Calculated properties

- Co3Pt3Cu2 (space group R3m, rhombohedral): EAM (force field) unit-cell volume (hexagonal axes, Z = 3) 307.4 Å³, volume per atom 12.81 Å³
- SiGe (space group Imm2, orthorhombic): MACE-MPA-0 (machine-learned potential) unit-cell volume 183.5 Å³, number of formula units Z 4